cubic PtBiTe (space group P213) was studied in PBE, where its unit cell volume (Z = 4) equals 308.3 Å³.

tetragonal Ir2CuZn5 (space group I4/mmm) was studied in r2SCAN, where its volume of the unit cell equals 212.6 Å³ and its number of atoms in the cell equals 16.

tetragonal Mn2P (dimanganese phosphide) (space group I4/mcm) was studied in r2SCAN, where its unit-cell volume (Z = 4) equals 126.9 Å³.

tetragonal KAg2SbO4 (space group P4122) was studied in r2SCAN, where its unit cell volume equals 474.6 Å³, its number of formula units Z equals 4 and its volume per atom equals 14.83 Å³.